DFT results

Calculations on monoclinic Cr₃Mn₃P₂ (C2, No. 5) with r2SCAN yield an E above hull of 52 meV atom⁻¹, an atomisation energy per atom of 3.70 eV per atom, a DOS(EF) of 0.57 per eV per atom, a Sommerfeld parameter γ from the bare DOS at EF of 10.80 mJ/(mol K²) and a density of 5.98 g cm⁻³.

With PBEsol+DMFT, we obtain for cubic ScTiRe₄ (F4̄3m, No. 216) an electronic specific-heat coefficient γ of 15.294 mJ/(mol K²).

Calculations on B19 TiPd (Pmma) (+3.38% shear strain between [001] and [100]) with PBEsol+DMFT yield an electronic specific-heat coefficient γ of 6.966 mJ/(mol K²).

With r2SCAN, we obtain for Co₀.₇₁B₀.₁₅Hf₀.₁₄ metallic glass (remark: a learned potential made the glass) a vibrational entropy at 300 K of 3.43 k_B per atom and a zero-point vibrational energy of 42.9 meV atom⁻¹.

With r2SCAN, we obtain for monoclinic Ca₅MnP₄ (Cm, No. 8) a constant-volume heat capacity at 50 K of 56 J/(mol K), a constant-volume heat capacity at 100 K of 141 J/(mol K), a constant-volume heat capacity at 200 K of 211 J/(mol K), a constant-volume heat capacity at 298 K of 230 J/(mol K), a constant-volume heat capacity at 600 K of 244 J/(mol K) and a constant-volume heat capacity at 1000 K of 248 J/(mol K).

With r2SCAN, we obtain for monoclinic Ag₄Al₇ (C2/m, No. 12) an E above hull of 17 meV atom⁻¹, an atomisation energy per atom of 3.34 eV per atom, a DOS(EF) of 0.30 per eV per atom, a Sommerfeld parameter γ from the bare DOS at EF of 7.8 mJ/(mol K²) and a density of 5.74 g cm⁻³.

Calculations on orthorhombic CrGa (Cmcm, No. 63) with PBEsol+DMFT yield an electronic specific-heat coefficient γ of 16.920 mJ/(mol K²).

Calculations on Ta2MoN3 (R32) with PBEsol+DMFT yield an electronic specific-heat coefficient γ of 6.342 mJ/(mol K²).

Calculations on orthorhombic Cs₂Hg₃Se₄ (Ibam, No. 72) with r²SCAN+rVV10 yield a S_vib(50 K) of 131.4 J/(mol K), a S_vib(100 K) of 247.5 J/(mol K), a S_vib(200 K) of 388.8 J/(mol K), a S_vib(298 K) of 475.2 J/(mol K), a S_vib(600 K) of 630.9 J/(mol K) and a S_vib(1000 K) of 745.2 J/(mol K).

With r²SCAN+rVV10, we obtain for orthorhombic Ag₆SnTe₄ (Fmm2, No. 42) a S_vib(50 K) of 145 J/(mol K), a S_vib(100 K) of 294 J/(mol K), a S_vib(200 K) of 472 J/(mol K), a S_vib(298 K) of 579 J/(mol K), a S_vib(600 K) of 769 J/(mol K) and a S_vib(1000 K) of 909 J/(mol K).

Calculations on tetragonal TiAl₃ (titanium trialuminide) (I4/mmm, No. 139) with r2SCAN yield a S_vib(50 K) of 1.6 J/(mol K), a S_vib(100 K) of 14.4 J/(mol K), a S_vib(200 K) of 53.2 J/(mol K), a S_vib(298 K) of 85.2 J/(mol K), a S_vib(600 K) of 149.6 J/(mol K) and a S_vib(1000 K) of 199.6 J/(mol K). As measured, TiAl3 (γ, I4/mmm) has a standard entropy of 94.6 J/(mol K) (298 K).

Calculations on rhombohedral Zn₂GaCr₃Se₈ (R3̄m, No. 166) with r2SCAN yield a constant-volume heat capacity at 50 K of 92 J/(mol K), a constant-volume heat capacity at 100 K of 217 J/(mol K), a constant-volume heat capacity at 200 K of 304 J/(mol K), a constant-volume heat capacity at 298 K of 328 J/(mol K), a constant-volume heat capacity at 600 K of 343 J/(mol K) and a constant-volume heat capacity at 1000 K of 347 J/(mol K).

With r2SCAN, we obtain for cubic Pd₆Au₂B (Fm3̄m, No. 225) an E above hull of 6 meV atom⁻¹, an atomisation energy per atom of 4.39 eV per atom, a DOS(EF) of 0.26 per eV per atom, a Sommerfeld parameter γ from the bare DOS at EF of 5.58 mJ/(mol K²), a density of 13.05 g cm⁻³ and a formation enthalpy with spin-orbit coupling of -0.209 eV per atom.

With r2SCAN, we obtain for orthorhombic Sc₂MnPd₅ (Pbam, No. 55) an E above hull of 0.0 meV atom⁻¹, an atomisation energy per atom of 4.81 eV per atom, a DOS(EF) of 0.37 per eV per atom, a Sommerfeld parameter γ from the bare DOS at EF of 7.04 mJ/(mol K²) and a density of 8.85 g cm⁻³.

With r²SCAN+rVV10, we obtain for NaCl-type plutonium monotelluride (PuTe) an E above hull of 0.0 meV atom⁻¹, an atomisation energy per atom of 4.55 eV per atom, a DOS(EF) of 1.08 per eV per atom, a Sommerfeld parameter γ from the bare DOS at EF of 5.08 mJ/(mol K²), a density of 9.91 g cm⁻³ and a formation enthalpy with spin-orbit coupling of -1.363 eV per atom. When it is measured, the density is 10.33 g/cm³ (NaCl type, X-ray density).

Calculations on tetragonal IrPtNi₃Al₅ (P4mm, No. 99) (-1.2% biaxial strain in the (001) plane) with PBEsol+DMFT yield an electronic specific-heat coefficient γ of 9.08 mJ/(mol K²).

With r2SCAN, we obtain for hexagonal Sc₄As₃Te (P6₃/mmc, No. 194) an E above hull of 1 meV atom⁻¹, an atomisation energy per atom of 4.95 eV per atom, a DOS(EF) of 0.23 per eV per atom, a Sommerfeld parameter γ from the bare DOS at EF of 4.40 mJ/(mol K²), a density of 5.10 g cm⁻³ and a formation enthalpy with spin-orbit coupling of -1.577 eV per atom.

With PBEsol+DMFT, we obtain for the (001) surface of TaNi (P4/nmm) (5.8 Å film) an electronic specific-heat coefficient γ of 8.766 mJ/(mol K²).

Calculations on Ti3AlC4 (Pm-3m) with r²SCAN, harmonic yield a r2SCAN first phonon gap ω_top/ω_bottom (no gap = 1) of 1, a r2SCAN zero-point vibrational energy of 78.6 meV atom⁻¹ and a lattice vibrational entropy (r2SCAN, T = 298 K) of 108.8 J/(mol K).

Calculations on tetragonal Sc₄Ru₃Pd (P4/mmm, No. 123) with r2SCAN yield an E above hull of 7 meV atom⁻¹, an atomisation energy per atom of 5.60 eV per atom, a DOS(EF) of 0.49 per eV per atom, a Sommerfeld parameter γ from the bare DOS at EF of 9.28 mJ/(mol K²) and a density of 7.39 g cm⁻³.

Calculations on Ag2CuAlTe4 (I-4) with r²SCAN+rVV10 yield an E above hull of 63 meV atom⁻¹, an atomisation energy per atom of 3.20 eV per atom, a DOS(EF) of 0.77 per eV per atom, a Sommerfeld parameter γ from the bare DOS at EF of 14.48 mJ/(mol K²), a density of 5.89 g cm⁻³ and a formation enthalpy with spin-orbit coupling of -0.171 eV per atom.

Calculations on monoclinic PdGeSe₄ (P2/m, No. 10) with PBEsol+DMFT yield an electronic specific-heat coefficient γ of 2.340 mJ/(mol K²).

With r2SCAN, we obtain for tetragonal TiNb₃Ru₄ (P4/mmm, No. 123) an E above hull of 52 meV atom⁻¹, an atomisation energy per atom of 6.53 eV per atom, a DOS(EF) of 0.66 per eV per atom, a Sommerfeld parameter γ from the bare DOS at EF of 12.40 mJ/(mol K²) and a density of 9.79 g cm⁻³.

With PBEsol+DMFT, we obtain for trigonal TiMoS₃Se (P3m1, No. 156) an electronic specific-heat coefficient γ of 3.852 mJ/(mol K²).

Calculations on orthorhombic LaYRhCu (Amm2, No. 38) with r2SCAN yield an E above hull of 28 meV atom⁻¹, an atomisation energy per atom of 4.87 eV per atom, a DOS(EF) of 0.80 per eV per atom, a Sommerfeld parameter γ from the bare DOS at EF of 7.52 mJ/(mol K²) and a density of 7.17 g cm⁻³.

With PET-MAD, harmonic, at constant volume, on a structure that the potential relaxed and DFT didn't, we obtain for Sr2YSnN3 (P21/m) a constant-volume heat capacity CV at 298 K (MLIP, harmonic approximation) of 151.2 J/(mol K).

Calculations on L12 TiPt₃ with PBEsol+DMFT yield an electronic specific-heat coefficient γ of 2.976 mJ/(mol K²).

Calculations on tetragonal Rh₃Cu₄ (I4/mmm, No. 139) with PBEsol+DMFT yield an electronic specific-heat coefficient γ of 19.257 mJ/(mol K²).

With r2SCAN, we obtain for monoclinic Pd₂GaAs (P2₁/c, No. 14) an E above hull of 42 meV atom⁻¹, an atomisation energy per atom of 3.97 eV per atom, a DOS(EF) of 0.26 per eV per atom, a Sommerfeld parameter γ from the bare DOS at EF of 2.44 mJ/(mol K²) and a density of 9.11 g cm⁻³.

Calculations on orthorhombic CuCo₂Sn₂ (Pmma, No. 51) (+1.6% biaxial strain in the (100) plane) with PBEsol+DMFT yield an electronic specific-heat coefficient γ of 15.140 mJ/(mol K²).

With r2SCAN, we obtain for monoclinic Sc₄SeS₅ (C2/m, No. 12) a S_vib(50 K) of 18 J/(mol K), a S_vib(100 K) of 76 J/(mol K), a S_vib(200 K) of 193 J/(mol K), a S_vib(298 K) of 279 J/(mol K), a S_vib(600 K) of 445 J/(mol K) and a S_vib(1000 K) of 570 J/(mol K).

With r²SCAN+rVV10, we obtain for orthorhombic KZr₂Te₆ (Amm2, No. 38) an E above hull of 0.0 meV atom⁻¹, an atomisation energy per atom of 4.07 eV per atom, a DOS(EF) of 0.13 per eV per atom, a Sommerfeld parameter γ from the bare DOS at EF of 2.88 mJ/(mol K²), a density of 5.82 g cm⁻³ and a formation enthalpy with spin-orbit coupling of -0.960 eV per atom.